Computed values

[r2SCAN+rVV10] Tl₄Y₃ScS₈ [No. 166]: number of 6s electrons per thallium atom in filled states = 1.9, band center ε_6s − E_VBM of occupied Tl states = -4.71 eV, number of 6p electrons per thallium atom in filled states = 0.9, number of 4d electrons per yttrium atom in filled states = 1.8, number of 3d electrons per scandium atom in filled states = 1.5, number of 3p electrons per sulfur atom in filled states = 4.7
[r2SCAN] ordered In₀.₅Ga₀.₅ [No. 47]: number of 5s electrons per indium atom in filled states = 1.2, E_F-referenced center of mass of the occupied In 5s partial DOS = -4.64 eV, number of 5p electrons per indium atom in filled states = 1.7, E_F-referenced center of mass of the occupied In 5p partial DOS = -4.17 eV, number of 4s electrons per gallium atom in filled states = 1.4, E_F-referenced center of mass of the occupied Ga 4s partial DOS = -4.98 eV
[r2SCAN] Zr2CP [P63/mmc]: number of 4d electrons per zirconium atom in filled states = 2.9, number of 2p electrons per carbon atom in filled states = 3.3, E_F-referenced center of mass of the occupied C 2p partial DOS = -2.97 eV, number of 3p electrons per phosphorus atom in filled states = 3.8, E_F-referenced center of mass of the occupied P 3p partial DOS = -3.06 eV
[r2SCAN] Y₃Co₂Ge₄ [No. 12]: number of 4p electrons per germanium atom in filled states = 3.1, E_F-referenced center of mass of the occupied Ge 4p partial DOS = -2.92 eV
[r2SCAN] CuAuO₂ [No. 12]: number of 3d electrons per copper atom in filled states = 9.1, E_F-referenced center of mass of the occupied Cu 3d partial DOS = -3.19 eV, number of 5d electrons per gold atom in filled states = 9.3, E_F-referenced center of mass of the occupied Au 5d partial DOS = -3.79 eV, number of 2p electrons per oxygen atom in filled states = 5.0, E_F-referenced center of mass of the occupied O 2p partial DOS = -4.46 eV
[r2SCAN+rVV10] KSn2Cl5 [I4/mcm]: number of 3p electrons per potassium atom in filled states = 6.0, band center ε_3p − E_VBM of occupied K states = -12.20 eV, number of 5s electrons per tin atom in filled states = 1.9, band center ε_5s − E_VBM of occupied Sn states = -4.31 eV, number of 5p electrons per tin atom in filled states = 1.4, number of 3p electrons per chlorine atom in filled states = 5.5
[r2SCAN+rVV10] La₃MnS₆ [No. 36]: number of 5d electrons per lanthanum atom in filled states = 1.7, number of 4f electrons per lanthanum atom in filled states = 0.2, E_F-referenced center of mass of the occupied La 4f partial DOS = -1.60 eV, number of 3d electrons per manganese atom in filled states = 5.3, E_F-referenced center of mass of the occupied Mn 3d partial DOS = -2.95 eV, number of 3p electrons per sulfur atom in filled states = 4.7
[r2SCAN] Tl₂Cr₂US₆ [No. 12]: number of 6s electrons per thallium atom in filled states = 1.8, band center ε_6s − E_VBM of occupied Tl states = -5.35 eV, number of 6p electrons per thallium atom in filled states = 0.9, number of 3d electrons per chromium atom in filled states = 4.7, band center ε_3d − E_VBM of occupied Cr states = -2.79 eV, number of 6d electrons per uranium atom in filled states = 2.4
[r2SCAN] Hf₂Co₂Ir₂GaAl [No. 115]: number of 5d electrons per hafnium atom in filled states = 3.1, E_F-referenced center of mass of the occupied Hf 5d partial DOS = -3.25 eV, number of 3d electrons per cobalt atom in filled states = 7.8, E_F-referenced center of mass of the occupied Co 3d partial DOS = -2.20 eV, number of 5d electrons per iridium atom in filled states = 8.0, E_F-referenced center of mass of the occupied Ir 5d partial DOS = -3.40 eV
[r2SCAN] Rb₂EuGaSi₄O₁₂ [No. 15]: number of 4p electrons per rubidium atom in filled states = 6.0, band center ε_4p − E_VBM of occupied Rb states = -9.21 eV, number of 5d electrons per europium atom in filled states = 1.1, band center ε_5d − E_VBM of occupied Eu states = -2.92 eV, number of 4f electrons per europium atom in filled states = 6.2, band center ε_4f − E_VBM of occupied Eu states = -0.75 eV
[r2SCAN] TaFe4Ir [F-43m]: number of 5d electrons per tantalum atom in filled states = 4.1, E_F-referenced center of mass of the occupied Ta 5d partial DOS = -2.93 eV, number of 3d electrons per iron atom in filled states = 6.7, E_F-referenced center of mass of the occupied Fe 3d partial DOS = -2.72 eV, number of 5d electrons per iridium atom in filled states = 8.0, E_F-referenced center of mass of the occupied Ir 5d partial DOS = -3.23 eV
[r2SCAN+U] inverse spinel NiGa₂O₄ [No. 91]: number of 3d electrons per nickel atom in filled states = 8.2, band center ε_3d − E_VBM of occupied Ni states = -2.31 eV, number of 4s electrons per gallium atom in filled states = 0.5, band center ε_4s − E_VBM of occupied Ga states = -6.34 eV, number of 4p electrons per gallium atom in filled states = 0.7, band center ε_4p − E_VBM of occupied Ga states = -4.31 eV
[r2SCAN] LaNiCu₂Al₄ [No. 166]: number of 5d electrons per lanthanum atom in filled states = 2.3, E_F-referenced center of mass of the occupied La 5d partial DOS = -1.63 eV, number of 4f electrons per lanthanum atom in filled states = 0.1, E_F-referenced center of mass of the occupied La 4f partial DOS = -1.23 eV, number of 3d electrons per nickel atom in filled states = 9.0, E_F-referenced center of mass of the occupied Ni 3d partial DOS = -2.31 eV
[r2SCAN+rVV10] SrCuBiAs [No. 129]: number of 3d electrons per copper atom in filled states = 9.7, E_F-referenced center of mass of the occupied Cu 3d partial DOS = -2.99 eV, number of 6s electrons per bismuth atom in filled states = 1.8, E_F-referenced center of mass of the occupied Bi 6s partial DOS = -10.77 eV, number of 6p electrons per bismuth atom in filled states = 3.6, E_F-referenced center of mass of the occupied Bi 6p partial DOS = -2.39 eV
[r2SCAN] La₂Pd₃AlGe₄ [No. 115]: number of 3p electrons per aluminum atom in filled states = 2.0, E_F-referenced center of mass of the occupied Al 3p partial DOS = -4.22 eV, number of 4s electrons per germanium atom in filled states = 1.4, E_F-referenced center of mass of the occupied Ge 4s partial DOS = -8.85 eV, number of 4p electrons per germanium atom in filled states = 2.8, E_F-referenced center of mass of the occupied Ge 4p partial DOS = -3.23 eV
[r2SCAN] Mn₂CuSn₂ [No. 51]: number of 5p electrons per tin atom in filled states = 3.1, E_F-referenced center of mass of the occupied Sn 5p partial DOS = -3.33 eV
[r2SCAN+rVV10] C₁₄H₈AgN₅ [No. 15]: number of 1s electrons per hydrogen atom in filled states = 0.7, band center ε_1s − E_VBM of occupied H states = -6.67 eV
[r2SCAN] WCoRh₂ [No. 38]: number of 5d electrons per tungsten atom in filled states = 4.8, E_F-referenced center of mass of the occupied W 5d partial DOS = -3.44 eV, number of 3d electrons per cobalt atom in filled states = 7.7, E_F-referenced center of mass of the occupied Co 3d partial DOS = -2.48 eV, number of 4d electrons per rhodium atom in filled states = 8.2, E_F-referenced center of mass of the occupied Rh 4d partial DOS = -3.48 eV
[r2SCAN+rVV10] Cs₂TlCaCl₅ [No. 123]: number of 5p electrons per cesium atom in filled states = 6.0, band center ε_5p − E_VBM of occupied Cs states = -6.37 eV, number of 6s electrons per thallium atom in filled states = 2.0, band center ε_6s − E_VBM of occupied Tl states = -3.30 eV, number of 6p electrons per thallium atom in filled states = 0.6, number of 3p electrons per chlorine atom in filled states = 5.7
[r2SCAN+rVV10] C₆H₄Cu₂N₂S₂ [No. 40]: number of 1s electrons per hydrogen atom in filled states = 0.6, band center ε_1s − E_VBM of occupied H states = -7.22 eV, number of 3p electrons per sulfur atom in filled states = 4.4, band center ε_3p − E_VBM of occupied S states = -4.53 eV
[r2SCAN] SrPd₄Si₄ [No. 87]: number of 4d electrons per palladium atom in filled states = 9.3, E_F-referenced center of mass of the occupied Pd 4d partial DOS = -4.66 eV, number of 3p electrons per silicon atom in filled states = 2.9, E_F-referenced center of mass of the occupied Si 3p partial DOS = -4.54 eV
[r2SCAN+rVV10] C12H13N3O5 [P-1]: number of 2p electrons per carbon atom in filled states = 2.8, band center ε_2p − E_VBM of occupied C states = -4.63 eV, number of 1s electrons per hydrogen atom in filled states = 0.6, band center ε_1s − E_VBM of occupied H states = -5.53 eV, number of 2p electrons per oxygen atom in filled states = 4.6, band center ε_2p − E_VBM of occupied O states = -3.49 eV
[r2SCAN+rVV10] Ba₄Bi₃ [No. 220]: number of 5p electrons per barium atom in filled states = 6.0, E_F-referenced center of mass of the occupied Ba 5p partial DOS = -13.35 eV, number of 6s electrons per bismuth atom in filled states = 1.8, E_F-referenced center of mass of the occupied Bi 6s partial DOS = -9.38 eV, number of 6p electrons per bismuth atom in filled states = 4.8, E_F-referenced center of mass of the occupied Bi 6p partial DOS = -0.80 eV
[r2SCAN] skutterudite-type NiSb₃: number of 3d electrons per nickel atom in filled states = 8.9, E_F-referenced center of mass of the occupied Ni 3d partial DOS = -2.65 eV, number of 5s electrons per antimony atom in filled states = 1.8, E_F-referenced center of mass of the occupied Sb 5s partial DOS = -9.66 eV, number of 5p electrons per antimony atom in filled states = 3.3, E_F-referenced center of mass of the occupied Sb 5p partial DOS = -3.59 eV